Simulation summary

Calculations on La₄Cu₂LiZnSi₄ (space group No. 44) with HSEsol yield a unit cell volume (24 atoms) of 517.1 Å³.